[PET-OMat-S (machine-learned potential)] FeAu5 in Cmmm, No. 65, using the PdAu5 cell parameters: minimum optical phonon frequency ω_min at the Γ point (imaginary modes negative) = 57.84 cm^-1